DFT results

We ran GGA-PBEsol on Sc₃Au₂Rh [P4/mmm] (remark: without LO-TO splitting) and found that its highest zone-center phonon frequency is 256 cm-1.